DFT results

| Formula | Space group | Case | Method | Remark | Result |
|---|---|---|---|---|---|
| Mn-Ni-Rh compound Mn₆NiRh | P4/mmm, no. 123 | - | r²SCAN | - | site-resolved magnetic moment (Ni) 0.41 μ_B; site-resolved magnetic moment (Rh) 0.14 μ_B |
| indium aluminum phosphide (In₂AlP₃) | P3̄m1, no. 164 | - | r²SCAN+rVV10 | - | D(E) averaged from about 0.2 eV below to about 0.2 eV above EF 0.437 states/eV per atom |
| BaPd(SO₄)₂ | C2/m, no. 12 | N substituting for O (N_O), 8j, frac. coords. 0.0 0.26 0.31 | HSE | - | (0/-) level relative to the valence band maximum 2.39 eV; (0/-) level's depth below the conduction band minimum 0.93 eV |
| Pr-Cu-Al compound PrCu₄Al | Cmmm, no. 65 | (221) facet | r²SCAN | - | electron work function 3.65 eV |
| yttrium iridium phosphide (Y₂Ir₅P₂) | P4/mmm, no. 123 | - | r²SCAN | - | ħω_p (intraband, unscreened) 3.42 eV; smallest principal Drude plasma energy ħω_p 2.83 eV; lowest bulk plasmon energy 21.65 eV; solar absorptance of an opaque sample 44 %; light transmittance τv of a 10 nm layer 17 %; hyperbolic spectral bandwidth Δ(ħω) 0.00 eV |
| Ca₂SbN₃ | C2/m, no. 12 | - | diffusion Monte Carlo on cohesion (with LDA's fixed nodes) | - | atomisation energy per atom calculated with diffusion QMC 4.15 eV atom⁻¹ |
| TaMoCo3Al7 | P1 | - | r²SCAN | - | a-axis lattice constant 4.840 angstrom; unit-cell edge length b 4.840 angstrom; cell parameter along the c axis 8.760 angstrom |
| Ag₂In₂S₃Te | C2, no. 5 | - | SevenNet-0 (machine-learned potential) | - | ΔEf -0.39 eV atom⁻¹ |
| calcium lead nitride (Ca₆Pb₂N) | Fm3̄m, no. 225 | - | r²SCAN | - | total spin magnetic moment with spin-orbit coupling 0.97 μB per formula unit |
| CH₃Cl₃Sn | Pnma, no. 62 | under +3.6% shear between [001] and [010] | r²SCAN+D3(BJ) | doubtful | hole conductivity effective mass (directional harmonic mean) 1.427 m_0 |
| hexagonal chlorapatite Ca₅(PO₄)₃Cl | - | - | r²SCAN | - | ⟨V_Bader⟩(Ca) 12.0 Å3; ⟨V_Bader⟩(P) 2.8 Å3; ⟨V_Bader⟩(O) 14.8 Å3; ⟨V_Bader⟩(Cl) 26.7 Å3 |
| Y-Sc-Au compound YSc₂Au₃ | P4/mmm, no. 123 | - | r²SCAN | - | elastic tensor component C11 147 GPa; elastic tensor component C12 89.4 GPa; elastic tensor component C13 88.6 GPa; elastic tensor component C33 151 GPa; elastic tensor component C44 42.2 GPa; elastic tensor component C66 49.3 GPa |
| Ti-Co-Ni compound Ti₄Co₂Ni₃ | C2/m, no. 12 | - | r²SCAN | - | magnetization 0.014 T; spin polarization at the Fermi level 38 % |
| K₃(AsF₆)Cl₂ | C2/m, no. 12 | - | r²SCAN | - | number of 3p electrons per chlorine atom in filled states 5.8; mean energy of the filled chlorine 3p states measured from the valence band edge -0.50 eV; number of 2p electrons per fluorine atom in filled states 5.6; mean energy of the filled fluorine 2p states measured from the valence band edge -4.37 eV |
| Pb4Zr2Sb2O13 | Imm2 | - | r²SCAN | - | formation energy relative to the convex hull 0.0 meV per atom; cohesive energy of the solid 5.21 eV atom⁻¹; density 7.95 g/cm^3; spin-orbit-corrected formation energy per atom -2.066 eV atom⁻¹ |
| erbium hafnium sulfide (Er₂HfS₅) | Pnma, no. 62 | Nb substituting for Hf (Nb_Hf) | DD-RSH-CAM | 4f levels left out | (+/0) level relative to the valence band maximum 1.18 eV; (+/0) level's depth below the conduction band minimum 0.99 eV; (0/-) level relative to the valence band maximum 1.73 eV; (0/-) level's depth below the conduction band minimum 0.44 eV |
| Sr5V3O13 | P63/m | (10-11) surface, ending in half a plane of O over half a plane of Sr, O, half a plane of O and SrVO, from the bulk band edges | HSE | - | conduction band minimum below the vacuum level 3.54 eV |
| Mg2PbHg4Te7 | R3m | - | PET-OMat-S (machine-learned potential) | - | volume 37.7 Å³ per atom |
| SrGeN2 | I-42d | - | r²SCAN shifted to the HSE06 gap | - | long-wavelength index of refraction 2.23; optical permittivity ε_opt 4.98; refractive index at 589 nm 2.30; Δn (long-wavelength limit) 0.110; birefringence at 589 nm 0.115; V-number 25 |
| Li₂HgGeTe₄ | I4̄2m, no. 121 | temperature: 600, bands: hse06, carriers: electrons, doping: 19 | phonons at Γ and the response to a field (r²SCAN) | - | AMSET input static dielectric constant ε0 13.0; effective phonon energy for polar optical scattering 12 meV |
| RbMgP | P4/nmm | - | LDA | - | hole conductivity effective mass (directional harmonic mean) 0.706 m_0 |
| Ru-Au compound RuAu₃ | P6̄m2, no. 187 | - | GGA-PBEsol | - | minimum optical phonon frequency ω_min at the Γ point (imaginary modes negative) 31.49 cm^-1 |
| potassium zirconium selenide (K₄Zr₃Se₆) | R3̄m, no. 166 | compare: mixture | PBEsol against the same mixture relaxed again | - | formation energy with respect to competing phases (PBEsol) 83 meV per atom |
| Ag2ZnSnS4 | P-42c | - | mBEEF | doubtful: it includes the strain energy of another functional's geometry | ΔEf -0.45 eV atom⁻¹ |